Calculated properties

Ta3P4 (Immm) by PET-OMat-S (machine-learned potential) → cell volume (14 atoms) 218.0 Å³
Ga6N2P2SbAs (P1) by HSE06 → conventional cell volume (Z = 1) 220.8 Å³, volume per atom 18.40 Å³
Hf2N2S (P-3m1) by OFR2 → unit cell volume 69.81 Å³, number of formula units Z 1
Ti3Zn (Pm-3n) by HISS → cell volume 128.1 Å³, number of formula units Z 2
Al3Pt (Pnma) by r2SCAN → volume of the conventional unit cell (Z = 4) 260.5 Å³, volume per atom 16.28 Å³
Th2KSe6 (Immm) by r2SCAN+rVV10 → unit cell volume 511.7 Å³, number of formula units Z 2
IrRbF6 (R-3m) by PET-OMat-S (machine-learned potential) → cell volume V (hexagonal axes, Z = 3) 425.5 Å³
Pd2LiH (Fd-3m) by mBEEF → cell volume (32 atoms) 471.3 Å³
MoZrI7 (C2/m) by r2SCAN+rVV10 → cell volume 1438 Å³, number of formula units Z 4
Ni3Mg2As (P6_3/mmc) by PET-OMat-S (machine-learned potential) → unit cell volume 165.4 Å³, number of atoms in the cell 12, volume per atom 13.79 Å³
V2Cu3Rb2CsO8 (R-3m) by r2SCAN → volume of the unit cell (hexagonal axes, 48 atoms) 867.4 Å³, volume per atom 18.07 Å³
AlLaBi2O6 (P4/mmm) by MS0 → unit cell volume (10 atoms) 144.2 Å³, volume per atom 14.42 Å³
BiSF (P3m1) by vdW-DF3-opt2 → unit cell volume 61.40 Å³, number of formula units Z 1
Ti2SiGeO8 (Immm) by rigid-ion Morse (force field) → unit cell volume 231.7 Å³, number of atoms in the cell 24
Hg4SSe2Te (Cm) by BLYP → conventional cell volume 540.8 Å³, number of formula units Z 2, volume per atom 33.80 Å³
SnSe2 (P6_3mc) by r2SCAN+rVV10 → cell volume (24 atoms) 631.4 Å³